DFT results

At the r2SCAN meta-GGA level, Ca2RuO4 (I4/mmm) shows a ħω_p of 2.56 eV, a r.m.s. Fermi speed of 3.73 ×10⁵ m/s, a product of resistivity and mean free path of 30.7 ×10⁻¹⁶ Ω m², an ωp,min of 0.74 eV, a ħω_p (max) of 3.10 eV and a ρλ along the most favorable axis of 21.5 ×10⁻¹⁶ Ω m².